Calculated properties

Ga<sub>2</sub>ZrO<sub>3</sub> (space group P2<sub>1</sub>/c, no. 14) by r²SCAN => formation energy ΔE<sub>cp</sub> relative to the most competing phases 40 meV per atom, E<sub>coh</sub> 5.74 eV per atom
NiIrO4 (space group P2/c) by r²SCAN (remark: with spin-orbit coupling) => formation energy ΔE<sub>cp</sub> relative to the most competing phases 55 meV per atom
Ca5Ge2N6 (space group C2/m) by r²SCAN => formation energy ΔE<sub>cp</sub> relative to the most competing phases 15 meV per atom
Zr10Ni4Pt6In6Sb3Te (space group P1) by r²SCAN => formation energy ΔE<sub>cp</sub> relative to the most competing phases 24 meV per atom, DOS at E<sub>F</sub> 0.40 per eV per atom
La<sub>2</sub>O<sub>3</sub> (space group P4<sub>2</sub>/nmc, no. 137) by r²SCAN => formation energy ΔE<sub>cp</sub> relative to the most competing phases 40 meV per atom
Ag<sub>2</sub>BeSiS<sub>4</sub> (space group I-4, no. 82) by r²SCAN => formation energy ΔE<sub>cp</sub> relative to the most competing phases -3 meV per atom
Li<sub>3</sub>Mg<sub>2</sub>ZnAs<sub>3</sub> (space group I-4m2, no. 119) by r²SCAN => formation energy ΔE<sub>cp</sub> relative to the most competing phases 48 meV per atom, E<sub>coh</sub> 2.78 eV per atom
FeIn<sub>2</sub>Te<sub>4</sub> (space group Cm, no. 8) by r²SCAN => formation energy ΔE<sub>cp</sub> relative to the most competing phases 52 meV per atom, E<sub>coh</sub> 2.96 eV per atom
Fe<sub>2</sub>NiPdAl<sub>4</sub> (space group P4/mmm, no. 123) by r²SCAN+rVV10 => formation energy ΔE<sub>cp</sub> relative to the most competing phases 33 meV per atom